DFT results

Within SOGGA11, Sc6TeO12 (R-3) is found to have a cell volume (hexagonal axes) of 668.6 Å³ and a number of formula units Z of 3. CdSnHg2Se4 (Pmmm) was studied in PET-MAD-S 1.6 (machine-learned potential), where its cell volume equals 194.8 Å³ and its number of formula units Z equals 1. Within r2SCAN, Pt3Si (Pm-3m) is found to have a cell volume (4 atoms) of 58.41 Å³. Within SevenNet-l3i5 (machine-learned potential), LiYbCd (P-6m2) is found to have a cell volume (9 atoms) of 234.2 Å³.